First-principles data

At the r²SCAN level, Pd2Au2Zn3 in C2/m shows an ε_2 at 0.5 eV excluding the intraband (Drude) term of 52, an ε_2 at 0.75 eV excluding the intraband (Drude) term of 41, an ε_2 at 1 eV excluding the intraband (Drude) term of 31, an ε_2 at 1.25 eV excluding the intraband (Drude) term of 20, an ε_2 at 1.5 eV excluding the intraband (Drude) term of 14 and an ε_2 at 2 eV excluding the intraband (Drude) term of 11. At the PET-MAD-S 1.6+D3(BJ) (machine-learned potential) level, Cu2CdGeSe2Te2 in P1 shows an average volume per atom of 25.3 A^3/atom. According to r2SCAN+rVV10 shifted to the HSE06 gap, lanthanum praseodymium bromide (LaPrBr5) in P21/m has a n_∞ of 2.34, an optical permittivity ε_opt of 5.46, a real refractive index (589 nm) of 2.29, a long-wavelength birefringence of 0.368, a double refraction for 589 nm light of 0.371 and a direct absorption onset at α = 1 μm⁻¹ of 1.13 eV. According to r2SCAN+rVV10 with HSE06 band edges, the t-ZrO2 (100)/M-fergusonite PrNbO4 (010) interface (remark: 4f levels left out) has a VBO (ZrO2 − PrNbO4) of 0.795 eV and a CBO (ZrO2 − PrNbO4) of 1.25 eV. According to r²SCAN, Ti4Mn3Rh in Pmmm has an elastic stiffness constant C11 of 251 GPa, an elastic stiffness constant C12 of 73.2 GPa, an elastic stiffness constant C13 of 66.8 GPa, an elastic stiffness constant C22 of 238 GPa, an elastic stiffness constant C23 of 105 GPa and an elastic stiffness constant C33 of 193 GPa. At the r²SCAN level, CuScF5 in C2/c shows a heat of formation of -3.18 eV per atom. At the r²SCAN level, RuPS in P21/c shows a calculated volume deformation potential of the minimum direct band gap of -1.83 eV and a bulk modulus −V(∂P/∂V) of 184 GPa. According to r²SCAN, CaAu8Ga4 in I4/mmm has a CIELAB lightness L* of 88, a CIELAB red-green coordinate a* of 0.00, a b* of 3 and a C* (CIELAB color) of 3. At the PBE0-1/3 level, LaCmBr3Cl3 in P-6 ((1,1) superlattice) shows a calculated bandgap energy of 6.29 eV. According to PBEsol+DMFT at 600 K with a fixed double counting, paramagnetic, Co6PdPt intermetallic in Fm-3m (double counting: fixed, bands: pbesol, kelvin: 600) has a DMFT bandgap E_g in the PM phase of 0.0 eV, a DMFT mass enhancement of 2.90, a Sommerfeld coefficient γ per formula unit from DMFT of 162.8 mJ/(mol K²), a largest long-lived local moment along one axis in paramagnetic DMFT of 1.10 μB and a maximum root-mean-square z component of the instantaneous local moment in DMFT of 1.74 μB. At the r2SCAN+U level, strontium cobalt tantalum oxide (Sr4CoTaO8) in Cmmm (T/K = 600) shows a wavenumber below which modes carry 50% of the heat in a polycrystal with 100 nm grains of 79 1/cm and a wavenumber below which modes carry 90% of the heat in a polycrystal with 100 nm grains of 396 1/cm. At the r2SCAN+rVV10 level, a tetragonal TaO2 (100)/tetragonal Cu2CdGeSe4 (103) stack shows a shortest interatomic distance across the interface of 2.36 Å. At the r²SCAN level, Ni5Ir intermetallic in C2/m shows a bulk modulus K of 236 GPa. According to r2SCAN+U+rVV10, bismuth nickel oxide (BiNi3O6) in Pc (remark: the magnetic order is undecided) has a largest local moment of 1.67 μB, a magnetisation μ_0M of 0.11 T, an abs((N_↑ − N_↓)/(N_↑ + N_↓)) at E_F of 91 % and an energy of the lowest non-ferromagnetic order relative to the ferromagnetic state of -10 meV per magnetic atom. At the CAM-B3LYP level, calcium zirconium palladium oxide (Ca2ZrPdO6) in Fm-3m shows a calculated bandgap energy of 6.55 eV. At the MACE-MPA-0 (machine-learned potential) level, platinum nickel silicide (PtNiSi) in P3m1 (+3.6% uniaxial deformation along [1-100]) shows a ΔE vs. the undeformed cell of 6.732 meV atom⁻¹ and a stress along the uniaxial loading direction (positive for tension) of 4.161 GPa. According to GGA-PBEsol, AgNi7 intermetallic in P4/mmm has an average volume per atom of 11.2 A^3/atom. According to HISS, Nb substituting for Ge in chalcopyrite CdGeP2 in I-42d (1 in 8) has a calculated largest eigenvalue gap in the neighborhood of the Fermi level of 1.291 eV, a calculated E_gap (HOMO-LUMO) of 1.291 eV, a total spin magnetic moment of the cell of 1 μB and a highest spin moment of any atom of 0.642 μB. As measured, CdGeP2 (chalcopyrite, I-42d) has a band gap of 1.72 eV (300 K, direct, undoped). At the GGA-PBEsol level, calcium titanium oxide (CaTiO3) in R3c shows a heat of formation of -3.24 eV per atom. When CaTiO3 (Pnma) is measured, the formation enthalpy is -1660.6 kJ/mol (298 K). At the SCAN+rVV10 level, Nb2WRe5 intermetallic in Imm2 shows a DOS within ~0.2 eV of E_F of 0.776 states/eV per atom. According to r2SCAN+rVV10, Ga2Na2Te3Se in C2 has a calculated bandgap energy of 2.07 eV. According to r²SCAN, Cd2Ge2AsP3 in C2 has a total (electronic + ionic) dielectric constant of 14.0. According to MS-B86bl, barium nickel fluoride (BaNiF6) in R-3m has a heat of formation of -2.38 eV per atom. According to r2SCAN+U, strontium lanthanum iron oxide (Sr2LaFe2O7) in I4/mmm has a 5d orbital population per La atom (occupied states) of 1.1, a mean energy of the filled lanthanum 5d states measured from the Fermi level of -3.75 eV, a 4f orbital population per La atom (occupied states) of 0.2, a mean energy of the filled lanthanum 4f states measured from the Fermi level of -2.80 eV, a 3d orbital population per Fe atom (occupied states) of 5.6 and a mean energy of the filled iron 3d states measured from the Fermi level of -6.49 eV.